Calculated properties

- Ba2 Ge1 Se4 (001) (P2₁/m, #11), Ba-terminated, with Se beneath: r2SCAN+rVV10 outward relaxation of surface Ba atoms relative to the slab center -0.39 Å
- Sc2Rh6C (Fm-3m): r²SCAN interband part of Im ε(ω) at a photon energy of 0.5 eV 54, interband part of Im ε(ω) at a photon energy of 0.75 eV 51, interband part of Im ε(ω) at a photon energy of 1 eV 37, interband part of Im ε(ω) at a photon energy of 1.25 eV 19, interband part of Im ε(ω) at a photon energy of 1.5 eV 20, interband part of Im ε(ω) at a photon energy of 2 eV 21
- Bi1 Cs1 Se4 Sn1 (P2₁/m, #11): r2SCAN+rVV10 formation enthalpy -0.70 eV atom⁻¹
- Al1 B3 Mo2 O9 (P-3, #147): r2SCAN+U calculated bandgap 3.88 eV
- Ti3V2C3N2 (I4/mmm): r2SCAN+SOC density of states N(E) averaged over approximately EF ± 0.2 eV 0.431 states/eV per atom
- Ga4 Ru5 Ta1 (P4/mmm, #123), 99Ru Mössbauer spectrum: r²SCAN ⟨δ⟩ relative to Ru metal -0.48 mm/s
- MgZnO2 (Pmc21), Zn vacancy: r2SCAN with HSE06 band edges (remark: further charges may be stable) FWHM at 300 K of the luminescence from electron capture by a centre of charge -1 0.58 eV
- Cu15 Ge1 Zn4 (P4/mmm, #123): r²SCAN absorption cross section per particle volume (C_abs/V) for a small sphere immersed in water, 400 to 700 nm 27 μm²/μm³, absorption cross section per particle volume (C_abs/V) for a small sphere immersed in water, 700 to 1350 nm 1.2 μm²/μm³
- LiAsSe2 (P1): r²SCAN hole eff. mass (13° from a) 0.29 m_0, hole effective mass at 9° from the b axis 0.71 m_0, mh* (16° from c*) 1.9 m_0
- NASICON-type RbZr₂(PO₄)₃, H interstitial defect, at the defect's most favorable μ limit: r2SCAN with HSE06 band edges E_f(q = +1, EF = E_VBM) -1.91 eV, E_f(q = 0, EF = E_VBM) 3.10 eV, E_f(q = -1, EF = E_VBM) 6.70 eV
- Cu1 Hf2 In2 Ni3 (P3m1, #156): r²SCAN DOS at the Fermi level 0.42 per eV per atom
- Be1 In5 O8 (F-43m, #216): GGA-PBEsol calculated bandgap 0.00 eV
- F3 In1 (Pnma, #62): r²SCAN mean Bader basin volume V_Bader of In 10.4 Å^3, mean Bader basin volume V_Bader of F 11.8 Å^3
- C1 N1 Ti2 (P4/mmm, #123), dilute Sr-for-Ti substitution: r²SCAN enthalpy of solution at saturation 4.32 eV, ΔV 13.6 Å³ per solute atom
- Ni3Ti-type ZrPd₃, one palladium and one zirconium atom with their lattice sites swapped, charge: 0: r²SCAN total energy change on exchanging the positions of two nearby atoms 2.83 eV
- F-43m AlP (100) grown on P6₃/mmc CuAlO₂ (10-10), coincidence cell 2: r2SCAN+rVV10 minimum interfacial distance 1.78 Å
- Pt1 Se2 (Cmcm, #63): r²SCAN bulk modulus B 75 GPa
- Ga7BN8 (Cm): r²SCAN √⟨u_a²⟩ of Ga at 298 K 0.057 Å, RMS atomic displacement (Ga, b axis, 298 K) 0.057 Å, √⟨u_c²⟩ of Ga at 298 K 0.057 Å, √⟨u_a²⟩ of B at 298 K 0.062 Å, RMS atomic displacement (B, b axis, 298 K) 0.069 Å, √⟨u_c²⟩ of B at 298 K 0.065 Å
- Au1 Ba2 In4 Pt3 (P-4m2, #115): r²SCAN number of electrons in occupied 5s states per In atom 1.4, In 5s-band center vs. EF (occupied states) -5.57 eV, number of electrons in occupied 5p states per In atom 2.2, In 5p-band center vs. EF (occupied states) -2.93 eV
- Ag2 Al3 Y3 (Cmcm, #63): r²SCAN stiffness matrix element C11 135 GPa, stiffness matrix element C12 55.5 GPa, stiffness matrix element C13 48.8 GPa, stiffness matrix element C22 122 GPa, stiffness matrix element C23 51.4 GPa, stiffness matrix element C33 122 GPa
- Ga2 In1 Mg2 (P4/mbm, #127): r²SCAN DOS at the Fermi level 0.34 per eV per atom
- Na2 O7 Si2 Zn2 (Ama2, #40): r²SCAN stiffness matrix element C44 37.1 GPa, stiffness matrix element C55 38.3 GPa, stiffness matrix element C66 32.3 GPa
- orthorhombic perovskite PrRuO₃: r²SCAN (remark: 4f levels left out) energy above hull (E_hull) 49 meV atom⁻¹, density 7.75 g/cm³, net magnetic moment excluding 4f moments 0.00 μB per formula unit
- AgBi3O6 (P21/c), (011) surface: r²SCAN E_vac − E_VBM 5.48 eV
- Pt2 Rh1 Y5 (Pbam, #55): r²SCAN unscreened Drude plasma energy 2.46 eV, lowest principal unscreened plasma frequency 2.16 eV, position of the lowest plasmon resonance 11.94 eV, plasmonic quality factor −ε1/ε2 at 633 nm 0.25, solar energy absorption of an opaque layer 44 %, visible light transmission (VLT) through a 10 nm film 35 %
- Ge1 Si1 Te3 (P-31m, #162), T/K = 600: r2SCAN+rVV10 (remark: metallic, and in good metals electrons carry most of the heat; the lattice part leaves out scattering by electrons, so may be too high) lattice heat conductivity 1.2 W/(m K), lattice thermal conductivity κ_pure of isotopically pure material 1.2 W/(m K), lattice thermal conductivity at a grain size of 100 nm 0.98 W/(m K), thermal diffusivity α (lattice only) 0.84 mm²/s, CV per unit volume 1.41 MJ/(m³ K), anharmonic phonon line width in % of frequency (heat-capacity-weighted average) 5.0
- SrLu2O4 (Pnma): r2SCAN, Reuss's bound at 300 K r2SCAN Reuss-averaged bulk modulus at 300 K 129.3 GPa
- Fe1 La1 Mn1 O6 Sr1 (Cm, #8): r2SCAN+U Sr-site Vzz -2.35 ×10²¹ V/m², ηQ(Sr) 0.57, magnitude of the Sr quadrupole coupling constant 17.4 MHz, maximum strontium nuclear quadrupole resonance (NQR) frequency 2.82 MHz, La-site Vzz -4.79 ×10²¹ V/m², ηQ(La) 0.68
- B2 Ni1 Ta1 (Pnma, #62), conduction electrons: HSE06 with spin–orbit coupling Seebeck coefficient S at T = 300 K and doping concentration 1e+18 cm⁻³ 3 uV/K, Seebeck coefficient S at T = 300 K and doping concentration 1e+19 cm⁻³ 3 uV/K, Seebeck coefficient S at T = 300 K and doping concentration 1e+20 cm⁻³ 3 uV/K, Seebeck coefficient S at T = 300 K and doping concentration 1e+21 cm⁻³ 3 uV/K
- Au10 Ca1 Sn1 (Pmmm, #47): r²SCAN colour parameter L* 80, color coordinate a* 3, CIELAB b* 6, C*ab 7
- Cl6 Cu2 K2 Tl1 (C2/m, #12): r2SCAN+U+rVV10 electronic density of states N(EF) with SO coupling 0.50 per eV per atom
- Cs3 O10 P1 U2 (C2/c, #15): r2SCAN shifted to the HSE06 gap with spin–orbit coupling n at 589 nm along the indicatrix axis 37° from the crystallographic c axis 1.69, index of refraction along b at a wavelength of 589 nm 1.81, refractive index n at 13° from [100] (λ = 589 nm) 1.83